Calculations on Li6PO5Br in No. 216 ((001) in-plane biaxial strain of +1.5%) with r²SCAN yield a theoretical Eg^dir of 6.137 eV.
With HISS+SOC, we obtain for InGa4P5 in I-4 a theoretical Eg^dir of 2.855 eV.